compound & symmetry & theory & remark & result \\
\hline
CaCuGa$_{4}$ & Cmcm & r²SCAN & - & width of hyperbolic range 0.00 eV; mean interband ε2 from 800 to 2500 nm 63 \\
AlFeMn$_{2}$V$_{2}$ & Cmcm & r²SCAN & doubtful & net magnetic moment 0.46 μB per atom \\
BrCrTe & P3m1 & r2SCAN + SOC & - & magnetic anisotropy constant -2.92 MJ/m³; magnetic anisotropy energy -1.5 meV per magnetic atom; spin magnetisation 0.44 T \\
Co$_{2}$Ga$_{4}$Rh & I4/mmm & r²SCAN & - & permittivity at 633 nm (ε1) -1.5; permittivity at 633 nm (ε2) 18 \\